First-principles data

monoclinic lithium iron silicate (P2₁/c, No. 14) | r2SCAN+U | formation energy relative to the convex hull 0.0 meV per atom | mass per unit volume 3.22 g/cm³
ZnCa₅O₆ (C2/m, No. 12) | r2SCAN | formation energy relative to the convex hull 58 meV per atom | E_coh 5.31 eV per atom | mass per unit volume 3.83 g/cm³
KCoRhSe3 (P21/m) | r2SCAN | formation energy relative to the convex hull 2 meV per atom | E_coh 3.80 eV per atom | mass per unit volume 5.26 g/cm³
La₂OSe₂ (Ibam, No. 72) | r2SCAN | formation energy relative to the convex hull 6 meV per atom | E_coh 6.02 eV per atom | mass per unit volume 6.12 g/cm³
OsAcNaO₆ (P312, No. 149) | r2SCAN | formation energy relative to the convex hull 22 meV per atom | E_coh 5.23 eV per atom | mass per unit volume 6.63 g/cm³ | formation energy per atom including spin-orbit coupling -1.924 eV per atom
CuInTeO6 (P42nm) | r2SCAN | formation energy relative to the convex hull 61 meV per atom | E_coh 3.97 eV per atom | mass per unit volume 6.54 g/cm³ | formation energy per atom including spin-orbit coupling -1.120 eV per atom
Ba₂TeF₂ (I4/mmm, No. 139) | r2SCAN+rVV10 | formation energy relative to the convex hull 0.0 meV per atom | E_coh 5.15 eV per atom | mass per unit volume 5.54 g/cm³ | formation energy per atom including spin-orbit coupling -3.396 eV per atom
TlNpNbO6 (P-31c) | r2SCAN+U | formation energy relative to the convex hull 81 meV per atom | mass per unit volume 6.60 g/cm³
CdCaSrAsP (Cmc2₁, No. 36) | r2SCAN+rVV10 | formation energy relative to the convex hull 1 meV per atom | E_coh 3.56 eV per atom | mass per unit volume 4.53 g/cm³
ordered Mg₀.₅Cd₀.₅Se (I-42d, No. 122) | r2SCAN+rVV10 | formation energy relative to the convex hull 13 meV per atom | E_coh 3.22 eV per atom | mass per unit volume 4.50 g/cm³
RbEuS₂O₈ (C2/c, No. 15) | r2SCAN | formation energy relative to the convex hull 0.0 meV per atom | E_coh 4.76 eV per atom | mass per unit volume 4.20 g/cm³
tin(II) carbonate (SnCO₃) (Pnma, No. 62) | r2SCAN+rVV10 | formation energy relative to the convex hull 174 meV per atom | E_coh 5.36 eV per atom | mass per unit volume 4.35 g/cm³ | formation energy per atom including spin-orbit coupling -1.407 eV per atom
In₆MgCl₈ (R-3, No. 148) | r2SCAN+rVV10 | formation energy relative to the convex hull 28 meV per atom | E_coh 3.11 eV per atom | mass per unit volume 3.87 g/cm³
IrCrBr₆ (C2, No. 5) | r2SCAN+U+rVV10 | formation energy relative to the convex hull 7 meV per atom | mass per unit volume 5.70 g/cm³ | formation energy per atom including spin-orbit coupling -0.682 eV per atom
CaYCuTe2S (Cmcm) | r2SCAN | formation energy relative to the convex hull 67 meV per atom | E_coh 4.43 eV per atom | mass per unit volume 5.26 g/cm³ | formation energy per atom including spin-orbit coupling -1.492 eV per atom
PKU-5 (Al4B6O15) | r2SCAN | formation energy relative to the convex hull 0.0 meV per atom | E_coh 6.65 eV per atom | mass per unit volume 2.80 g/cm³